DFT results

| compound | symmetry | case | theory | remark | result | measured |
|---|---|---|---|---|---|---|
| calcium aluminum arsenide (CaAl₂As₂) | #166 | - | PET-OMAD-S (machine-learned potential) | - | S at 298.15 K 150.10 J/(mol K) | - |
| yttrium tungsten manganese silicide (YWMnSi₂) | #119 | - | r2SCAN | - | energy above the convex hull 56 meV atom⁻¹; E_coh 5.43 eV atom⁻¹; DOS at EF 0.55 per eV per atom; unrenormalised electronic heat capacity coefficient 6.50 mJ/(mol K²); crystal density 7.48 g cm⁻³; heat of formation with spin-orbit effects included -0.496 eV atom⁻¹ | - |
| MoAl intermetallic | #123 | - | PBEsol+DMFT | - | electronic specific-heat coefficient γ 3.596 mJ/(mol K²) | - |
| Nb14S5 | Pnma | - | r2SCAN | - | phonon contribution to the entropy (T = 50 K) 28 J/(mol K); phonon contribution to the entropy (T = 100 K) 139 J/(mol K); phonon contribution to the entropy (T = 200 K) 361 J/(mol K); phonon contribution to the entropy (T = 298 K) 524 J/(mol K); phonon contribution to the entropy (T = 600 K) 840 J/(mol K); phonon contribution to the entropy (T = 1000 K) 1077 J/(mol K) | - |
| EuMgCdAs2 | P3m1 | - | r2SCAN | - | energy above the convex hull 0.0 meV atom⁻¹; E_coh 3.11 eV atom⁻¹; DOS at EF 0.02 per eV per atom; unrenormalised electronic heat capacity coefficient 0.25 mJ/(mol K²); crystal density 5.91 g cm⁻³ | - |
| amorphous Ta55Ba19Ge15Si11 oxide | - | - | r²SCAN+rVV10 | a learned potential made the glass | phonon entropy at room temperature 2.55 k_B per atom; zero point energy EZP 72.8 meV atom⁻¹ | - |
| pyrochlore yttrium pyrogermanate (Y2Ge2O7) | #227 | - | r²SCAN, harmonic | - | upper bound over lower bound of the lowest forbidden phonon frequency range (DFT-r2SCAN, 1 if there is none) 1; zero-point vibrational energy (ZPVE) from the r2SCAN meta-GGA 72.1 meV atom⁻¹; r²SCAN-calculated S_vib at 298 K 184 J/(mol K) | - |
| Co₃Pt₆CuNi₂ intermetallic | #12 | - | PBEsol+DMFT | - | electronic specific-heat coefficient γ 260.6 mJ/(mol K²) | - |
| Ni₂IrZn₄ intermetallic | #139 | - | r2SCAN | - | energy above the convex hull 37 meV atom⁻¹; E_coh 3.42 eV atom⁻¹; DOS at EF 0.34 per eV per atom; unrenormalised electronic heat capacity coefficient 5.67 mJ/(mol K²); crystal density 9.85 g cm⁻³; heat of formation with spin-orbit effects included -0.231 eV atom⁻¹ | - |
| NiCu₈ intermetallic | #139 | (001) surface, 3.6 Å film | PBEsol+DMFT | - | electronic specific-heat coefficient γ 11.961 mJ/(mol K²) | - |
| Y₃Pd₁₂Sn intermetallic | #123 | - | r2SCAN | - | energy above the convex hull 4 meV atom⁻¹; E_coh 4.84 eV atom⁻¹; DOS at EF 0.29 per eV per atom; unrenormalised electronic heat capacity coefficient 10.9 mJ/(mol K²); crystal density 10.22 g cm⁻³; heat of formation with spin-orbit effects included -0.778 eV atom⁻¹ | - |
| amorphous S₈₃Ge₁₇ | - | - | r²SCAN+rVV10 | a learned potential made the glass | phonon entropy at room temperature 3.79 k_B per atom; zero point energy EZP 43.4 meV atom⁻¹ | - |
| Cd₂Ge₂Sb₃N | #5 | - | r²SCAN, harmonic | - | upper bound over lower bound of the lowest forbidden phonon frequency range (DFT-r2SCAN, 1 if there is none) 1.07; zero-point vibrational energy (ZPVE) from the r2SCAN meta-GGA 31.8 meV atom⁻¹; r²SCAN-calculated S_vib at 298 K 308.8 J/(mol K) | - |
| Zr6Cu5Ga | Immm | - | r2SCAN | - | energy above the convex hull 75 meV atom⁻¹; E_coh 4.89 eV atom⁻¹; DOS at EF 0.73 per eV per atom; unrenormalised electronic heat capacity coefficient 20.6 mJ/(mol K²); crystal density 7.34 g cm⁻³ | - |
| Mg₂SiO₄ (magnesium orthosilicate) | #62 | - | a learned potential, quasi-harmonic to first order, at constant pressure, without any electrons' part, on a structure that the potential relaxed and DFT didn't | - | heat capacity at constant pressure at 300 K by a learned potential 117.6 J/(mol K) | heat capacity = 28.24 cal/(mol K) |
| V₂MoZn intermetallic | #71 | - | PBEsol+DMFT | - | electronic specific-heat coefficient γ 4.804 mJ/(mol K²) | - |
| Ni₆AlCu intermetallic | #12 | - | PBEsol+DMFT | - | electronic specific-heat coefficient γ 51.784 mJ/(mol K²) | - |
| EuSn(PO₄)₂ | #12 | - | r2SCAN | - | energy above the convex hull 16 meV atom⁻¹; E_coh 5.45 eV atom⁻¹; DOS at EF 0.10 per eV per atom; unrenormalised electronic heat capacity coefficient 2.8 mJ/(mol K²); crystal density 4.79 g cm⁻³; heat of formation with spin-orbit effects included -2.538 eV atom⁻¹ | - |
| CaP₆N₁₂H₄ | #64 | - | r2SCAN | - | CV at 50 K 23 J/(mol K); CV at 100 K 80 J/(mol K); CV at 200 K 198 J/(mol K); CV at 298 K 288 J/(mol K); CV at 600 K 435 J/(mol K); CV at 1000 K 501 J/(mol K) | - |
| NaCl-type mercury telluride (HgTe) | - | - | r²SCAN+rVV10 | - | energy above the convex hull 94 meV atom⁻¹; E_coh 1.69 eV atom⁻¹; DOS at EF 0.60 per eV per atom; unrenormalised electronic heat capacity coefficient 2.82 mJ/(mol K²); crystal density 9.87 g cm⁻³; heat of formation with spin-orbit effects included -0.080 eV atom⁻¹ | HgTe (F-43m): cohesive energy = 295 kJ/mol (heats of formation); HgTe (cubic, F-43m): formation enthalpy = -32.2 kJ/mol (298 K); HgTe (zincblende, F-43m): density = 8.076 g/cm³ (300 K) |
| hafnium tantalum silicide (HfTaSi) | #139 | - | r2SCAN | - | energy above the convex hull 41 meV atom⁻¹; E_coh 7.03 eV atom⁻¹; DOS at EF 0.38 per eV per atom; unrenormalised electronic heat capacity coefficient 2.70 mJ/(mol K²); crystal density 12.11 g cm⁻³; heat of formation with spin-orbit effects included -0.705 eV atom⁻¹ | - |
| Li5NbO5 | C2/c | - | r2SCAN | - | CV at 50 K 15 J/(mol K); CV at 100 K 60 J/(mol K); CV at 200 K 151 J/(mol K); CV at 298 K 200 J/(mol K); CV at 600 K 252 J/(mol K); CV at 1000 K 266 J/(mol K) | - |
| CrNi14Zn | P4/mmm | - | r2SCAN | - | energy above the convex hull 20 meV atom⁻¹; E_coh 4.39 eV atom⁻¹; DOS at EF 0.97 per eV per atom; unrenormalised electronic heat capacity coefficient 36.5 mJ/(mol K²); crystal density 9.04 g cm⁻³ | - |
| yttrium bismuth oxide (Y₂Bi₂O) | #12 | - | r²SCAN+rVV10 | - | energy above the convex hull 94 meV atom⁻¹; E_coh 5.18 eV atom⁻¹; DOS at EF 0.22 per eV per atom; unrenormalised electronic heat capacity coefficient 2.55 mJ/(mol K²); crystal density 7.97 g cm⁻³; heat of formation with spin-orbit effects included -1.849 eV atom⁻¹ | - |
| amorphous Cu₇₂Nb₂₈ | - | - | r2SCAN | a learned potential made the glass; the alloy has partly unmixed | electronic density of states at the Fermi energy 0.57 per eV per atom; bare band specific-heat coefficient γb 1.6 ×10⁻⁴ k_B/K per atom | - |
| YRhPO | #129 | (101) surface, 10.5 Å film | PBEsol+DMFT | - | electronic specific-heat coefficient γ 0.700 mJ/(mol K²) | - |
| La₃P₂S | #71 | - | r²SCAN+rVV10 | - | energy above the convex hull 0.0 meV atom⁻¹; E_coh 5.90 eV atom⁻¹; DOS at EF 0.28 per eV per atom; unrenormalised electronic heat capacity coefficient 4.02 mJ/(mol K²); crystal density 5.27 g cm⁻³ | - |
| amorphous Sn60Zn40 oxide | - | - | r²SCAN+rVV10 | a learned potential made the glass | phonon entropy at room temperature 2.51 k_B per atom; zero point energy EZP 65.0 meV atom⁻¹ | - |
| yttrium nickel zinc silicide (YNiZnSi₂) | #119 | - | r2SCAN | - | energy above the convex hull 26 meV atom⁻¹; E_coh 4.60 eV atom⁻¹; DOS at EF 0.22 per eV per atom; unrenormalised electronic heat capacity coefficient 2.55 mJ/(mol K²); crystal density 5.71 g cm⁻³ | - |
| BaZn2Sb2 | Pnma | - | r²SCAN+rVV10 | - | CV at 50 K 62.0 J/(mol K); CV at 100 K 99.5 J/(mol K); CV at 200 K 117.0 J/(mol K); CV at 298 K 121.0 J/(mol K); CV at 600 K 124.0 J/(mol K); CV at 1000 K 124.5 J/(mol K) | - |
| PdNi₂Sn₄ intermetallic | #166 | (0001) surface, 8.9 Å film | PBEsol+DMFT | - | electronic specific-heat coefficient γ 10.465 mJ/(mol K²) | - |
| ordered SrZr₀.₇₅Ti₀.₂₅O₃ | #2 | - | r2SCAN | - | phonon contribution to the entropy (T = 50 K) 9.0 J/(mol K); phonon contribution to the entropy (T = 100 K) 32.0 J/(mol K); phonon contribution to the entropy (T = 200 K) 78.5 J/(mol K); phonon contribution to the entropy (T = 298 K) 116.0 J/(mol K); phonon contribution to the entropy (T = 600 K) 193.5 J/(mol K); phonon contribution to the entropy (T = 1000 K) 255.0 J/(mol K) | - |